crystal; space group; case; theory; remark; result
tetragonal Rh3CoAl4; #123; -; SCAN; -; "near-Fermi-level density of states (DOS, window half-width ≈ 0.4 eV) 0.251 states/eV per atom; spin polarization P close to the Fermi level 25.44 %; largest local magnetic moment (spin contribution) 0.754 Bohr magnetons"
monoclinic ZrTa2C3; #15; -; GGA-PBEsol; -; near-Fermi-level density of states (DOS, window half-width ≈ 0.4 eV) 0.285 states/eV per atom
tetragonal Zr2Zn3; #127; neutral Zn vacancy defect (9-fold site), 30-atom supercell; r²SCAN; -; near-Fermi-level density of states (DOS, window half-width ≈ 0.4 eV) 0.526 states/eV per atom
hexagonal As3Se3O; #176; -; r²SCAN; doubtful; near-Fermi-level density of states (DOS, window half-width ≈ 0.4 eV) 0.226 states/eV per atom
monoclinic NiVO4; #12; +3% axial strain in the [010] direction; r²SCAN+rVV10; -; "near-Fermi-level density of states (DOS, window half-width ≈ 0.4 eV) 0.194 states/eV per atom; spin polarization P close to the Fermi level 95.42 %; largest local magnetic moment (spin contribution) 0.933 Bohr magnetons"
tetragonal TaNb3Co2Ni2; #107; 1/1 SL; N12; -; near-Fermi-level density of states (DOS, window half-width ≈ 0.4 eV) 0.870 states/eV per atom
W5Se8; C2/m; on the lattice of W5Te8; r²SCAN; -; near-Fermi-level density of states (DOS, window half-width ≈ 0.4 eV) 0.609 states/eV per atom
orthorhombic Ti3Rh6SnPb2; #71; -; GGA-PBEsol; -; "near-Fermi-level density of states (DOS, window half-width ≈ 0.4 eV) 0.591 states/eV per atom; G_VRH 70.70 GPa; Young's modulus (Voigt–Reuss–Hill average) 189.2 GPa; Hill-averaged Poisson ratio 0.338; aggregate compressional wave velocity VP 5.027 km s⁻¹; S-wave velocity of the polycrystalline material 2.487 km s⁻¹"
Nb6C2N; P312; -; LDA; -; "near-Fermi-level density of states (DOS, window half-width ≈ 0.4 eV) 0.407 states/eV per atom; Nb2N–Nb2C mixing energy (P-31m endmembers as reference) -12.57 meV atom⁻¹"
NiAs-type IrSn; -; substitutional Mn impurity at the Ir site, x_Mn = 8.33%; r²SCAN; -; "near-Fermi-level density of states (DOS, window half-width ≈ 0.4 eV) 0.430 states/eV per atom; spin polarization P close to the Fermi level -8.12 %; total spin moment ms of the cell 3.89 Bohr magnetons; largest local magnetic moment (spin contribution) 4.017 Bohr magnetons"
orthorhombic La2Zn2Al3; #63; substitutional Y impurity at the La site (12-fold site), x_Y = 25%; mBEEF; -; near-Fermi-level density of states (DOS, window half-width ≈ 0.4 eV) 0.492 states/eV per atom
hexagonal CaRu6P4; #187; neutral Ru vacancy defect (4-fold site), 33-atom supercell; r²SCAN-L; doubtful: the average over energy may be far from the value at the Fermi level itself, and can even change the other way; near-Fermi-level density of states (DOS, window half-width ≈ 0.4 eV) 0.574 states/eV per atom
VTiMo2Te8; Pmm2; -; LDA; -; "near-Fermi-level density of states (DOS, window half-width ≈ 0.4 eV) 0.724 states/eV per atom; spin polarization P close to the Fermi level -1.48 %; largest local magnetic moment (spin contribution) 0.159 Bohr magnetons"
Zr2Ta2MoC5; C2/m; -; GGA-PBEsol; -; near-Fermi-level density of states (DOS, window half-width ≈ 0.4 eV) 0.294 states/eV per atom
tetragonal MoWSi4; #129; -; WC; -; near-Fermi-level density of states (DOS, window half-width ≈ 0.4 eV) 0.112 states/eV per atom
tetragonal AlZrSe; #129; -; BLYP; -; near-Fermi-level density of states (DOS, window half-width ≈ 0.4 eV) 0.770 states/eV per atom
Ti2Co3Al3; P4mm; -; LDA; -; near-Fermi-level density of states (DOS, window half-width ≈ 0.4 eV) 0.653 states/eV per atom
C3Si11; R3m; -; WC; -; near-Fermi-level density of states (DOS, window half-width ≈ 0.4 eV) 0.143 states/eV per atom
trigonal Ag2Pt; #164; -; HSEsol; -; near-Fermi-level density of states (DOS, window half-width ≈ 0.4 eV) 0.280 states/eV per atom
La5Sn2O12; C2/m; Al substituting for Sn, 1 in 4; HSE06; -; near-Fermi-level density of states (DOS, window half-width ≈ 0.4 eV) 0.707 states/eV per atom
triclinic Pd3InAs; #1; substitutional Ag impurity at the In site (site 1 of 2), 1 out of 6; rev-vdW-DF2; -; near-Fermi-level density of states (DOS, window half-width ≈ 0.4 eV) 0.410 states/eV per atom
hexagonal Mg3Y3Au2Al; #189; neutral native Mg interstitial, 27-atom supercell; WC; -; near-Fermi-level density of states (DOS, window half-width ≈ 0.4 eV) 0.553 states/eV per atom
La5ZnPb3; P63/mcm; -; r²SCAN+rVV10; -; near-Fermi-level density of states (DOS, window half-width ≈ 0.4 eV) 1.017 states/eV per atom
orthorhombic Y2Co4SiGe; #38; AFM, alternating (100) planes; HSE06; -; "near-Fermi-level density of states (DOS, window half-width ≈ 0.4 eV) 0.401 states/eV per atom; largest local magnetic moment (spin contribution) 1.596 Bohr magnetons"
cubic Ta11NbCr4; #221; -1% axial strain in the [111] direction; r²SCAN; -; "near-Fermi-level density of states (DOS, window half-width ≈ 0.4 eV) 1.185 states/eV per atom; E_strain 0.365 meV atom⁻¹; uniaxial stress (tension positive) -0.801 GPa"
Si3Sb4; Fd-3m; -; GGA-PBEsol; -; near-Fermi-level density of states (DOS, window half-width ≈ 0.4 eV) 0.598 states/eV per atom
Ca3Cu6As3SbP2; P31m; -; vdW-DF3-opt1; -; near-Fermi-level density of states (DOS, window half-width ≈ 0.4 eV) 0.612 states/eV per atom
Sc3FeAg2; Cmmm; -; HSE06; -; near-Fermi-level density of states (DOS, window half-width ≈ 0.4 eV) 0.564 states/eV per atom
1T-tantalum(IV) sulfide; -; -; LDA; -; near-Fermi-level density of states (DOS, window half-width ≈ 0.4 eV) 0.438 states/eV per atom
trigonal Pd8Te7Cl; #164; pair in the far arrangement; r²SCAN; -; near-Fermi-level density of states (DOS, window half-width ≈ 0.4 eV) 0.510 states/eV per atom
hexagonal Y8IrSi15; #187; -; r²SCAN+rVV10; -; near-Fermi-level density of states (DOS, window half-width ≈ 0.4 eV) 0.384 states/eV per atom
monoclinic Sc3SiS2; #12; substitutional Ti impurity at the Sc site (site 1 of 2), 1 out of 15; OFR2; -; near-Fermi-level density of states (DOS, window half-width ≈ 0.4 eV) 0.368 states/eV per atom